First-principles data

## trigonal I6 Pb2 Sr1 (space group P-31m, trigonal)
r²SCAN, of the electrons alone results
double refraction: 0.205
refraction index: 2.176

## monoclinic F5 I1 Pb2 Sn1 (space group Cm, monoclinic)
r²SCAN, of the electrons alone, at long wavelengths results
double refraction: 0.175
refraction index: 2.108